Simulation summary

At the r²SCAN+U level, Co2(AsO4)(OH) (Pnnm) shows an elastic constant (C44) of 35.5 GPa, an elastic constant (C55) of 25.2 GPa and an elastic constant (C66) of 53.5 GPa.

At the r²SCAN level, tetragonal AlCu₂BS₄ (I4̄) shows an elastic constant (C16) of 0.4 GPa.

According to r²SCAN+U, orthorhombic SnMnO₄ (Cmmm) has an elastic constant (C11) of 489 GPa, an elastic constant (C12) of 22.6 GPa, an elastic constant (C13) of 169 GPa, an elastic constant (C22) of 434 GPa, an elastic constant (C23) of 124 GPa and an elastic constant (C33) of 460 GPa.

At the r²SCAN level, monoclinic Sn₂Na₆S₇ (C2/c) shows an elastic constant (C11) of 30.4 GPa, an elastic constant (C12) of 17.4 GPa, an elastic constant (C13) of 20.9 GPa, an elastic constant (C22) of 51.1 GPa, an elastic constant (C23) of 16.9 GPa and an elastic constant (C33) of 36.1 GPa.

At the r²SCAN+rVV10 level, triclinic Ti₅MnTe₁₀ (P1̄) shows an elastic constant (C11) of 86.5 GPa, an elastic constant (C12) of 21.5 GPa, an elastic constant (C13) of 23.2 GPa, an elastic constant (C22) of 60.5 GPa, an elastic constant (C23) of 18.6 GPa and an elastic constant (C33) of 80.3 GPa.

At the r²SCAN level, cubic Zn₂PtZr (F4̄3m) shows an elastic constant (C11) of 163 GPa, an elastic constant (C12) of 143 GPa and an elastic constant (C44) of 51.4 GPa.

At the r²SCAN level, tetragonal CuPd₅Sb (P4/mmm) shows an elastic constant (C11) of 196 GPa, an elastic constant (C12) of 114 GPa, an elastic constant (C13) of 146 GPa, an elastic constant (C33) of 188 GPa, an elastic constant (C44) of 73.3 GPa and an elastic constant (C66) of 54.0 GPa.

According to r²SCAN, monoclinic CuPt₄Pd₃ (C2/m) has an elastic constant (C46) of -10.6 GPa.

At the r²SCAN+U level, orthorhombic MnDyO₃ (Pnma) shows an elastic constant (C44) of 84.0 GPa, an elastic constant (C55) of 81.9 GPa and an elastic constant (C66) of 102 GPa.

At the r²SCAN level, orthorhombic Fe₆ZrYB₄ (Pmmm) shows an elastic constant (C11) of 239 GPa, an elastic constant (C12) of 144 GPa, an elastic constant (C13) of 135 GPa, an elastic constant (C22) of 348 GPa, an elastic constant (C23) of 116 GPa and an elastic constant (C33) of 369 GPa.

At the r²SCAN level, trigonal Bi₂Zr₃HfAs₂ (P3m1) shows an elastic constant (C11) of 159 GPa, an elastic constant (C12) of 72.3 GPa, an elastic constant (C13) of 84.7 GPa, an elastic constant (C33) of 175 GPa, an elastic constant (C44) of 98.4 GPa and an elastic constant (C14) of -0.5 GPa.

According to r²SCAN, orthorhombic Mo₃W₂Ta₃ (Immm) has an elastic constant (C11) of 459 GPa, an elastic constant (C12) of 166 GPa, an elastic constant (C13) of 157 GPa, an elastic constant (C22) of 398 GPa, an elastic constant (C23) of 213 GPa and an elastic constant (C33) of 410 GPa.

At the r²SCAN level, monoclinic NaAsS₂ (P2₁/c) shows an elastic constant (C46) of -1.7 GPa.

At the r²SCAN+rVV10 level, monoclinic AuK₂AsS₄ (P2₁/m) shows an elastic constant (C44) of 9.6 GPa, an elastic constant (C55) of 9.3 GPa, an elastic constant (C66) of 3.9 GPa, an elastic constant (C15) of -0.2 GPa, an elastic constant (C25) of 2.0 GPa and an elastic constant (C35) of 10.5 GPa.

At the r²SCAN level, monoclinic Ni₄MnNb (C2/m) shows an elastic constant (C11) of 301 GPa, an elastic constant (C12) of 156 GPa, an elastic constant (C13) of 119 GPa, an elastic constant (C22) of 263 GPa, an elastic constant (C23) of 192 GPa and an elastic constant (C33) of 246 GPa.

According to r²SCAN, NbVMoRu (F-43m) has an elastic constant (C11) of 466 GPa, an elastic constant (C12) of 136 GPa and an elastic constant (C44) of 86.0 GPa.